Simulation summary

We ran PBEsol on TiPt2Al4 (space group R-3m) (remark: other calculations of this phase find no net moment) and found that its total magnetic moment is 0.68 μB per formula unit.

We ran r2SCAN on Ta2WGa2 (space group No. 127) and found that its total magnetic moment is 0.00 μB per formula unit.

We ran PBE on LaPt2Sn2 (space group No. 129) and found that its magnetic moment is 0.00 μB per formula unit.

When TaCo3Ga2 (space group No. 164) is calculated with r2SCAN, the magnetic moment is 2.05 μB/formula unit.

When BaHf(BO3)2 (space group No. 148) is calculated with HSE06, the net moment is 0.00 μB/formula unit.

When V2GaB (space group No. 63) is calculated with r2SCAN (remark: the magnetic order is undecided), the magnetic moment per formula unit is 0.00 μB.

When AgIr2Te4 (space group No. 164) is calculated with r2SCAN+rVV10, the magnetic moment is 0.00 μB per formula unit.

When barium hexatitanate (BaTi6O13) (space group No. 2) is calculated with r2SCAN, the net magnetic moment is 0.00 μB per formula unit.

When TlNiGaF6 (space group No. 149) is calculated with SOGGA (remark: another spin order may be lower), the magnetic moment is 2.00 μB/formula unit.

We ran r2SCAN on InHf9TaO21 (space group No. 2) and found that its total magnetic moment is 0.00 μB per formula unit.

When Lu3Cu2FeO7 (space group No. 156) is calculated with r2SCAN+U, the total spin moment is 0.00 μB/formula unit.

When CsTiSe2 (space group No. 15) is calculated with LAK (remark: other calculations of this phase find no net moment), the magnetic moment per formula unit is 1.0 μB.